Simulation summary

At the DFT-LDA level, ZrSn$_2$Se$_6$ (P$\bar{3}$m1) shows a calculated electronic band gap of 0.29 eV. According to r2SCAN meta-GGA, distorted perovskite CaHfS$_3$ (remark: without LO-TO splitting) has a highest Γ-point phonon frequency of 416 cm⁻¹. According to r²SCAN + SOC, Na$_2$CdSnSe$_4$ (I$\bar{4}$) has a r2SCAN+SOC band gap of 1.77 eV. According to r2SCAN meta-GGA, YNiCuGa2 (I-4m2) has an average Bader volume of Y of 15.8 Å3, an average Bader volume of Ni of 15.9 Å3, an average Bader volume of Cu of 15.5 Å3 and an average Bader volume of Ga of 17.7 Å3.